Calculated properties

At the r2SCAN meta-GGA level, the Mg-Pd-In compound Mg<sub>4</sub>PdIn<sub>2</sub> (Cmmm, #65) shows a principal component of the electric field gradient at the palladium site of -2.86 ×10²¹ V/m², a η<sub>Q</sub>(Pd) of 0.38, a Pd NQCC (absolute value) of 45.7 MHz, a max. NQR freq. (Pd) of 13.4 MHz, a principal component of the electric field gradient at the indium site of -7.92 ×10²¹ V/m² and a η<sub>Q</sub>(In) of 0.83.
According to DFT (PBEsol), CsRbTe (cesium rubidium telluride) (P4/nmm, #129) (-1.5% biaxial strain parallel to (001)) has a lowest ω<sub>opt</sub>(Γ) (< 0 if imaginary) of 41.05 cm⁻¹, a mean clamped-ion dielectric constant of 3.619, a long-wavelength refractive index n<sub>∞</sub> averaged over polarisation directions of 1.903 and a Δn (n<sub>e</sub> − n<sub>o</sub>) of 0.011.
At the r2SCAN meta-GGA level, PrNiSb<sub>2</sub> (praseodymium nickel antimonide) (P4/nmm, #129) (remark: has imaginary modes; without LO-TO splitting) shows a highest-frequency Γ mode without LO–TO splitting of 207 cm⁻¹.
According to r2SCAN meta-GGA, the V-Ir-Zn compound VIr<sub>2</sub>Zn<sub>2</sub> (Cmmm, #65) has a Drude plasma energy ħΩ_p of 5.33 eV, a v<sub>F</sub>,rms of 5.50 ×10⁵ m/s, a ρ<sub>0</sub> × λ of 10.5 ×10⁻¹⁶ Ω m², a minimum plasma energy ħω_p of 4.94 eV, a maximum plasma frequency of 5.58 eV and a product of resistivity and electron mean free path along the most favourable axis of 9.43 ×10⁻¹⁶ Ω m².
At the r²SCAN and r²SCAN+rVV10 level, NaSnP (sodium tin phosphide) (P6<sub>3</sub>mc, #186) shows a refractive index n<sub>⊥</sub> for polarisation normal to c of 3.189 and a refractive index for light polarized along the c axis of 2.581.
According to r²SCAN with HSE06 band edges, Sc vacancy in Sc3InS6 (R3) (site 3a at 0 0 0) (remark: further charges may be stable) has an E(+3/+1) - E<sub>VBM</sub> of 0.59 eV, an E<sub>CBM</sub> - E(+3/+1) of 1.81 eV, an E(+1/−3) - E<sub>VBM</sub> of 1.04 eV and an E<sub>CBM</sub> - E(+1/−3) of 1.36 eV.
At the HSE06 hybrid DFT level, chalcopyrite BeGeP<sub>2</sub> shows a p-type Fermi surface complexity factor calculated with the HSE06 hybrid functional of 1.7, a hole mass m<sub>h</sub> along the lowest-mass direction with the HSE06 hybrid functional of 0.42 mₑ, a largest eigenvalue of the HSE06 hole effective mass tensor of 0.47 mₑ, a smallest HSE06 direct gap between the top two valence bands near the band edge of 0.03 eV, an assured hole Fermi surface complexity factor (HSE06) of 1.7 and an assured m*<sub>DOS</sub>,h (HSE06) of 0.62 mₑ.
At the r²SCAN+rVV10 level, RbZrCl<sub>5</sub> (rubidium zirconium chloride) (C2/c, #15) shows a hole effective mass m<sub>h</sub>* at 8° from the (100) normal of 4.1 mₑ, a hole eff. mass (b direction) of 8.2 mₑ and a m<sub>h</sub>* (8° from c) of 8.9 mₑ.
According to r2SCAN meta-GGA, Zr<sub>2</sub>InN (zirconium indium nitride) (R-3m, #166) has a bare Drude plasma energy of 3.90 eV, a minimum Drude plasma frequency over polarization directions of 3.76 eV, a lowest volume plasmon energy E<sub>p</sub> of 14.73 eV, a solar absorptivity of the opaque material of 44 %, a T<sub>lum</sub> (film thickness 10 nm) of 21 % and a hyperbolic spectral bandwidth Δ(ħω) of 0.00 eV.
At the r2SCAN meta-GGA level, dilithium tetrachlorozincate (Pnma, #62) shows a frequency of the strongest IR mode of 252 cm⁻¹, an IR intensity of the most intense mode of 321 km/mol, a ΣI_IR of 1773 km/mol and a wavenumber of the highest-lying longitudinal polar phonon of 370 cm⁻¹.
According to r²SCAN+U, BaCa<sub>2</sub>CoF<sub>8</sub> (barium calcium cobalt fluoride) (P2/m, #10) has a single-crystal elastic constant C11 of 94.2 GPa, a single-crystal elastic constant C12 of 58.0 GPa, a single-crystal elastic constant C13 of 55.3 GPa, a single-crystal elastic constant C22 of 132 GPa, a single-crystal elastic constant C23 of 55.3 GPa and a single-crystal elastic constant C33 of 154 GPa.
At the r2SCAN meta-GGA level, the Ta-Rh-Zn compound TaRh<sub>2</sub>Zn (Fm-3m, #225) shows an ε<sub>1</sub> at 633 nm of 9.4 and an imaginary relative permittivity (2nk) at 633 nm of 17.
According to r2SCAN meta-GGA, CaPtCuSi<sub>2</sub> (calcium platinum copper silicide) (I-4m2, #119) has an imaginary part of the interband dielectric function at 0.5 eV of 52, an imaginary part of the interband dielectric function at 0.75 eV of 32, an imaginary part of the interband dielectric function at 1 eV of 27, an imaginary part of the interband dielectric function at 1.25 eV of 20, an imaginary part of the interband dielectric function at 1.5 eV of 12 and an imaginary part of the interband dielectric function at 2 eV of 9.3.
At the r2SCAN meta-GGA level, Ni<sub>7</sub>Pt<sub>4</sub>Ge (nickel platinum germanide) (Cm, #8) shows an average QTAIM atomic volume of Ni of 10.4 Å³, an average QTAIM atomic volume of Pt of 16.5 Å³ and an average QTAIM atomic volume of Ge of 12.3 Å³.
According to r²SCAN+rVV10, BaAgI<sub>3</sub> (barium silver iodide) (C2/m, #12) has an effective electron mass at 23° to the c direction of 0.56 mₑ and an electron effective mass perpendicular to that direction of 0.48 mₑ.
At the r2SCAN meta-GGA level, Zr3PtAl3Ge2 (P-62m) shows a wavelength at the reflectance minimum of 490 nm and a reflectivity at the dip of 44 %.
At the r2SCAN meta-GGA level, Na<sub>2</sub>ThSb<sub>2</sub> (sodium thorium antimonide) (P-3m1, #164) shows a crystal density of 5.455 g/cc, a mean NN distance of 3.106 angstrom, a unit-cell parameter a of 4.778 angstrom, a unit cell dimension c of 8.029 angstrom and an average distance from the Sb site to its 7 nearest neighbors of 3.175 angstrom.
According to HSE06 hybrid DFT, kosmochlor (NaCrSi<sub>2</sub>O<sub>6</sub>) has a calculated smallest direct band-gap energy E<sub>g</sub>,dir of 4.98 eV.
At the r²SCAN+rVV10 shifted to the HSE06 gap level, SrAs<sub>2</sub>O<sub>4</sub> (C2, #5) shows a long-wavelength index of refraction of 1.81, a high-frequency dielectric constant of 3.27, a n at 589 nm of 1.84, a birefringence Δn at long wavelengths of 0.050, an optical birefringence at 589 nm of 0.054 and an Abbe no. of 33.
According to r2SCAN meta-GGA, YAuSi<sub>2</sub> (yttrium gold silicide) (P2<sub>1</sub>/m, #11) has a mean Bader charge on yttrium atoms of 1.71 e, a mean Bader charge on gold atoms of -1.36 e and a mean Bader charge on silicon atoms of -0.18 e.
At the r²SCAN+U level, AuIn<sub>2</sub>PuO<sub>8</sub> (gold indium plutonium oxide) (C2/m, #12) shows a principal component of the electric field gradient at the indium site of -9.40 ×10²¹ V/m², a η<sub>Q</sub>(In) of 0.61, an In NQCC (absolute value) of 175 MHz and a max. NQR freq. (In) of 28.3 MHz.
According to r²SCAN+SOC, tetragonal zinc phosphide has a formation energy from the elements of -0.27 eV atom⁻¹. Measurements on it find a formation enthalpy of -38 kcal/mol (298 K).
At the r²SCAN with HSE06 band edges level, N incorporated on the S sublattice in BaAgScS<sub>3</sub> (barium silver scandium sulfide) (Pnma, #62) (4c lattice site at (0.41, 0.25, 0.07) in reduced coordinates) shows an acceptor ionization energy (0/−1) of 0.04 eV and an E<sub>CBM</sub> - E(0/−1) of 1.85 eV.
According to rev-vdW-DF2, Pt2AuCu (P4mm) has a cell volume per atom of 15.1 Å³ per atom.